Computed values

Crystal, Symmetry, Case, Method, Remark, Result
CsCl-type RuSi, "Pm-3m, cubic", evaluated at temperature T = 300 K, r²SCAN, -, phonon frequency at 50% of cumulative κ_lat (grain size 100 nm) 169 cm⁻¹; phonon frequency at 90% of cumulative κ_lat (grain size 100 nm) 253 cm⁻¹
monoclinic CuO6Se2Sr, "C2/c, monoclinic", -, r²SCAN, -, F_vib(50 K) 63 meV/atom; F_vib(100 K) 60 meV/atom; F_vib(200 K) 48 meV/atom; F_vib(298 K) 27 meV/atom; F_vib(600 K) -72 meV/atom; F_vib(1000 K) -260 meV/atom
Cmcm ZrSi2(010) on I4/mmm In(001), -, -, r²SCAN+rVV10, -, interfacial work of separation 2.11 J/m²; shortest film–substrate distance 2.71 angstrom
monoclinic Mn-Fe-Ga compound Mn4FeGa, "C2/m, monoclinic", -, r²SCAN, -, shear elastic modulus 72 GPa; E 173 GPa
cubic PtSbSe, "P213, cubic", -, r²SCAN, -, λ_ep 0.49; share of the total EPC constant due to the three lowest-frequency phonon branches 15 %; critical temperature for superconductivity 0.88 K; T_c (anisotropic) 1.0 K; McMillan T_c 1.0 K; Tc (Allen-Dynes) 1.0 K
fluorite-type CoSi2, "Fm-3m, cubic", migration of the Ru_Co–Vac_Co pair, r²SCAN, -, ΔE_m for 3D migration 2.38 eV; maximum saddle-point energy of jumps in which the solute moves 2.38 eV
monoclinic rubidium zinc oxide Rb2Zn3O4, "C2/c, monoclinic", -, HSE, -, "calculated smallest direct band-gap energy E_g,dir 3.14 eV; calculated band gap with SOC 3.14 eV"
monoclinic francium rubidium potassium chloride FrRbK2Cl4, "P2/m, monoclinic", -, rSCAN, -, photon energy at which the absorption coefficient reaches 10 μm⁻¹ 6.286 eV; spectral reflectance at 589 nm 5.454 %; n(589 nm) 1.609; k at 589 nm 0.000; n(193 nm) 1.964; k at 193 nm 0.191
cubic barium titanium arsenide Ba4TiAs4 (2 1 0) surface, "P-43n, cubic", -, r²SCAN, may be polar, surface energy per unit area 0.67 J/m²
hexagonal cesium vanadium chloride CsVCl3, "P63/mmc, hexagonal", "(0001) biaxial strain, ε = +1.5%", r²SCAN, "doubtful: the run may have ended in a false, metastable or unconverged electronic or spin state", magnetic moment 0.45 μB/atom
tetragonal Y-Mg-Co compound Y2MgCo, "P4/mmm, tetragonal", -, r²SCAN, -, DOS at E_F 0.36 per eV per atom
monoclinic AgCNO, "P21/m, monoclinic", -, LDA, -, direction-averaged hole mass m_h (harmonic mean) 1.535 m_e
orthorhombic Cu-Sn compound Cu5Sn, "Cmmm, orthorhombic", P = 4 GPa, GGA-PBEsol, -, average volume per atom 12.7 Å3/atom
monoclinic strontium copper hafnium sulfide Sr2Cu2HfS5, "C2/m, monoclinic", -, r²SCAN, -, bulk modulus 63 GPa
AgIn0.25Al0.75Te2, I-42d, random alloy, r²SCAN+rVV10, -, ΔE_mix 2.1 meV/atom; interaction parameter of mixing Ω_mix 0.045 eV per shared site; mass density 5.52 g/cm³; unit-cell volume increase over the Vegard value 0.0 %
Cs2NaBi, P63/mmc, -, HSE, -, calculated electronic band gap 0.60 eV